r2SCAN+rVV10 gives orthorhombic Rb2NiO3 (Cmcm) a unit cell volume of 384.7 Å³ and a number of formula units Z of 4.

PET-OMAD-S (machine-learned potential) predicts that InGa2AlAs4 (I-42m) has a unit cell volume (16 atoms) of 385.0 Å³.

AM05 gives corundum-type Ti2O3 (R-3c) a cell volume V (hexagonal axes, Z = 6) of 305.4 Å³.

r2SCAN+rVV10 gives tetragonal TcN4Cl2 (I4/mmm) a unit cell volume (Z = 2) of 230.7 Å³.

WC gives rhombohedral TlIH6 (R-3m) a cell volume V (hexagonal axes, Z = 3) of 273.2 Å³.

rVV10 predicts that trigonal Ti3Se2Te4 (P-3m1) has a unit cell volume of 233.8 Å³, a number of atoms in the cell of 9 and a volume per atom of 25.98 Å³.

DFT (r2SCAN) gives orthorhombic GaSbTe (Pnma) a cell volume V (12 atoms) of 397.8 Å³ and a volume per atom of 33.15 Å³.

DFT (PBE) gives rhombohedral GeSi6C6Sn (R3m) a cell volume (hexagonal axes) of 523.0 Å³, a number of atoms in the cell of 42 and a volume per atom of 12.45 Å³.

DFT (PBEsol) gives orthorhombic Cs2SnGeBr3Cl3 (Pmmm) a cell volume V (10 atoms) of 332.2 Å³.

DFT (r2SCAN) gives L11 PtAg (R-3m) a unit cell volume (hexagonal axes, 6 atoms) of 96.32 Å³.

r2SCANh predicts that monoclinic IrSiS (P2_1/c) has a cell volume (12 atoms) of 189.5 Å³.

AM05 gives tetragonal NaBH4 (P4_2/nmc) a unit cell volume of 111.5 Å³, a number of atoms in the cell of 12 and a volume per atom of 9.290 Å³.